First-principles data

LDA run on Hf3Cu2Ag in Cmm2 (remark: doubtful: it includes the strain energy of another functional's geometry) finished: energy of mixing from HfCu and HfAg in the P4/nmm structure = 23.05 meV/atom